{"formula": "Sr3Al3NbSi2O14", "sg": "P321", "xc": "DD-r2SCANH with spin-orbit coupling", "computed band gap [eV]": 7.44}